Computed values

orthorhombic Mg2ZnSe2S (Cmc2_1) was studied in DFT (r2SCAN), where its isochoric heat capacity (50 K) equals 39.6 J/(mol K), its isochoric heat capacity (100 K) equals 82.8 J/(mol K), its isochoric heat capacity (200 K) equals 124.2 J/(mol K), its isochoric heat capacity (298 K) equals 136.8 J/(mol K), its isochoric heat capacity (600 K) equals 146.4 J/(mol K) and its isochoric heat capacity (1000 K) equals 148.2 J/(mol K).
orthorhombic TlBr (thallium(I) bromide) (Cmcm) was studied in r²SCAN+rVV10, where its isochoric heat capacity (50 K) equals 38.6 J/(mol K), its isochoric heat capacity (100 K) equals 46.6 J/(mol K), its isochoric heat capacity (200 K) equals 49.0 J/(mol K), its isochoric heat capacity (298 K) equals 49.4 J/(mol K), its isochoric heat capacity (600 K) equals 49.8 J/(mol K) and its isochoric heat capacity (1000 K) equals 49.8 J/(mol K). Experimentally, TlBr (cubic, Pm-3m) has a heat capacity of 50.54 J/(mol K) (single crystal).
Within DFT (r2SCAN), orthorhombic EuB4O7 (europium(II) tetraborate) (Pmn2_1) is found to have an isochoric heat capacity (50 K) of 17 J/(mol K), an isochoric heat capacity (100 K) of 44 J/(mol K), an isochoric heat capacity (200 K) of 102 J/(mol K), an isochoric heat capacity (298 K) of 154 J/(mol K), an isochoric heat capacity (600 K) of 240 J/(mol K) and an isochoric heat capacity (1000 K) of 275 J/(mol K).
FeTaTe3 (P21/m) was studied in r²SCAN+rVV10, where its isochoric heat capacity (50 K) equals 50.5 J/(mol K), its isochoric heat capacity (100 K) equals 91.5 J/(mol K), its isochoric heat capacity (200 K) equals 114.5 J/(mol K), its isochoric heat capacity (298 K) equals 120.0 J/(mol K), its isochoric heat capacity (600 K) equals 123.5 J/(mol K) and its isochoric heat capacity (1000 K) equals 124.5 J/(mol K).
ε-lutetium sulfide (Lu2S3) was studied in DFT (r2SCAN), where its isochoric heat capacity (50 K) equals 36.0 J/(mol K), its isochoric heat capacity (100 K) equals 73.5 J/(mol K), its isochoric heat capacity (200 K) equals 106.0 J/(mol K), its isochoric heat capacity (298 K) equals 115.5 J/(mol K), its isochoric heat capacity (600 K) equals 122.5 J/(mol K) and its isochoric heat capacity (1000 K) equals 124.0 J/(mol K).
Sr2Ta2O7 (C2/m) was studied in DFT (r2SCAN), where its isochoric heat capacity (50 K) equals 50 J/(mol K), its isochoric heat capacity (100 K) equals 111 J/(mol K), its isochoric heat capacity (200 K) equals 179 J/(mol K), its isochoric heat capacity (298 K) equals 214 J/(mol K), its isochoric heat capacity (600 K) equals 254 J/(mol K) and its isochoric heat capacity (1000 K) equals 266 J/(mol K).
monoclinic C14H10Li2O6 (P2_1/c) was studied in r²SCAN+rVV10, where its isochoric heat capacity (50 K) equals 54 J/(mol K), its isochoric heat capacity (100 K) equals 118 J/(mol K), its isochoric heat capacity (200 K) equals 230 J/(mol K), its isochoric heat capacity (298 K) equals 330 J/(mol K), its isochoric heat capacity (600 K) equals 531 J/(mol K) and its isochoric heat capacity (1000 K) equals 646 J/(mol K).
Within DFT (r2SCAN), monoclinic BiNbO4 (bismuth niobate) (C2/c) is found to have an isochoric heat capacity (50 K) of 27.0 J/(mol K), an isochoric heat capacity (100 K) of 57.6 J/(mol K), an isochoric heat capacity (200 K) of 98.4 J/(mol K), an isochoric heat capacity (298 K) of 118.8 J/(mol K), an isochoric heat capacity (600 K) of 139.8 J/(mol K) and an isochoric heat capacity (1000 K) of 145.8 J/(mol K). Experimentally, BiNbO4 (phase not stated) has a heat capacity of 121.3 J/(mol K) (298.15 K).
Within DFT (r2SCAN), tetragonal Na2Ti2As2O (I4/mmm) is found to have an isochoric heat capacity (50 K) of 37.1 J/(mol K), an isochoric heat capacity (100 K) of 97.3 J/(mol K), an isochoric heat capacity (200 K) of 142.8 J/(mol K), an isochoric heat capacity (298 K) of 157.5 J/(mol K), an isochoric heat capacity (600 K) of 170.1 J/(mol K) and an isochoric heat capacity (1000 K) of 172.9 J/(mol K).
Within DFT (r2SCAN), orthorhombic perovskite terbium scandate (TbScO3) is found to have an isochoric heat capacity (50 K) of 15.5 J/(mol K), an isochoric heat capacity (100 K) of 39.5 J/(mol K), an isochoric heat capacity (200 K) of 78.5 J/(mol K), an isochoric heat capacity (298 K) of 98.5 J/(mol K), an isochoric heat capacity (600 K) of 117.0 J/(mol K) and an isochoric heat capacity (1000 K) of 122.0 J/(mol K).
tetragonal LaYV2O8 (I-4m2) was studied in DFT (r2SCAN), where its isochoric heat capacity (50 K) equals 37 J/(mol K), its isochoric heat capacity (100 K) equals 104 J/(mol K), its isochoric heat capacity (200 K) equals 184 J/(mol K), its isochoric heat capacity (298 K) equals 224 J/(mol K), its isochoric heat capacity (600 K) equals 272 J/(mol K) and its isochoric heat capacity (1000 K) equals 289 J/(mol K).
Within DFT (r2SCAN), monoclinic AuRhS2 (C2/c) is found to have an isochoric heat capacity (50 K) of 24.8 J/(mol K), an isochoric heat capacity (100 K) of 48.0 J/(mol K), an isochoric heat capacity (200 K) of 77.2 J/(mol K), an isochoric heat capacity (298 K) of 88.0 J/(mol K), an isochoric heat capacity (600 K) of 96.8 J/(mol K) and an isochoric heat capacity (1000 K) of 98.8 J/(mol K).